Compound & Symmetry & Case & Functional & Remark & Surface energy σ [J m⁻²] \\
\hline
(321) cubic Mg₁₆OS₁₅ surface & I-43m & - & r2SCAN & - & 0.94 \\
(01-12) rhombohedral HfNi₃ surface & R-3m & non-spin-polarized & r²SCAN+rVV10 & - & 2.79 \\
(01-15) rhombohedral CuInAl₄S₈ surface & R3m & - & r2SCAN & may be polar & 0.58 \\
LuCuS2 & P3m1 & (10-11) surface & r2SCAN & may be polar & 0.61 \\
(10-4) monoclinic KYGeS₄ surface & P2₁ & - & r2SCAN & - & 0.27 \\
(100) cubic La₃Bi₃O₁₁ surface & Pn-3 & - & r2SCAN & perhaps lowered by a distortion & 0.48 \\
(10-10) trigonal Pb₂CdSe₃ surface & P-3m1 & film 14.6 angstroms in thickness & mBEEF & doubtful: it includes the strain energy of another functional's geometry & 0.27 \\
(100) tetragonal LaRh₂P₂ surface & P4/nmm & film 12.5 angstroms in thickness & HISS & doubtful: it includes the strain energy of another functional's geometry & 1.03 \\
(010) monoclinic LiCdInSe₃ surface & Cm & film 10.5 angstroms in thickness & r²SCAN+SOC & doubtful: it includes the strain energy of another functional's geometry & 0.40 \\
(010) monoclinic Pd₂AsTe surface & P2₁/c & film 9.7 angstroms in thickness & r2SCAN & - & 0.72 \\
CoRhAs & Pnma & (210) surface, ending in As over Rh & r2SCAN & - & 1.13 \\
CoPt & P4/nmm & (001) surface, 21.7 Å film & MEAM (force field) & - & 2.23 \\